Simulation summary

* Ga2AlNSb2 (I-4m2, no. 119): r2SCAN unit cell volume (12 atoms) 246.5 Å³
* V2AlC MAX phase (P63/mmc, no. 194): PET-OMat-S (machine-learned potential) unit cell volume (8 atoms) 96.11 Å³
* MnFe2Se4 (I-4, no. 82): r2SCAN unit cell volume (14 atoms) 344.4 Å³
* Mg2Pd2Zn (Immm, no. 71): PBEsol unit cell volume (10 atoms) 168.9 Å³
* V4WFe (Cmmm, no. 65): BEEF-vdW unit cell volume 159.7 Å³, number of atoms in the cell 12, volume per atom 13.31 Å³
* In3AlGaAs5 (Cm): PET-OMAD-S+D3(BJ) (machine-learned potential) unit cell volume 502.6 Å³, number of atoms in the cell 20
* haydeeite (Cu3Mg(OH)6Cl2): optB86b-vdW unit cell volume (Z = 1) 193.3 Å³
* LiEuTi2O6 (R3, no. 146): r2SCAN unit cell volume (hexagonal axes, Z = 3) 364.5 Å³
* TiN (P63/mmc, no. 194): PBEsol unit cell volume (4 atoms) 37.15 Å³, volume per atom 9.287 Å³
* C10H6S2 (P-1, no. 2): rVV10 unit cell volume (Z = 2) 399.5 Å³, volume per atom 11.10 Å³
* Ir2HfSi (Pnma, no. 62): r2SCAN unit cell volume 245.8 Å³, number of atoms in the cell 16, volume per atom 15.36 Å³
* Sn4SPoTe2 (Fmm2): PBEsol unit cell volume 981.2 Å³, number of atoms in the cell 32
* K2NaMnF6 (I4/mmm, no. 139): r2SCAN+U unit cell volume 284.6 Å³, number of formula units Z 2, volume per atom 14.23 Å³
* Bi5Sb3Se12 (Pm, no. 6): GFN1-xTB (tight binding) (remark: doubtful: it relaxed to a cell whose proportions differ from the given one's by over 8%) unit cell volume 488.6 Å³, number of formula units Z 1
* ScO(OH) (Pmn21): HSE06 unit cell volume (8 atoms) 75.68 Å³
* MnCo5P (P4/mmm, no. 123): HSE06 (remark: doubtful) unit cell volume (7 atoms) 88.38 Å³
* SnSi3 (P3m1, no. 156): r2SCAN unit cell volume 187.8 Å³, number of formula units Z 2, volume per atom 23.47 Å³
* BaAu4 (I4/mmm): r2SCAN unit cell volume 244.8 Å³, number of atoms in the cell 10
* CuAg3Cl4 (P-43m, no. 215): optB88-vdW unit cell volume (8 atoms) 203.7 Å³
* InBi2Te (P-1): PBEsol unit cell volume 258.0 Å³, number of atoms in the cell 8, volume per atom 32.25 Å³
* Ge2STe (Cm, no. 8): PBEsol unit cell volume 182.3 Å³, number of formula units Z 2
* LaCl3 (Pm-3m): PBE unit cell volume (Z = 1) 91.08 Å³
* Li8Ti12B32Cl (R-3m, no. 166): r2SCAN unit cell volume (hexagonal axes, Z = 3) 1573 Å³
* ZrSe (P63/mmc): r2SCAN-L unit cell volume 80.34 Å³, number of formula units Z 2, volume per atom 20.09 Å³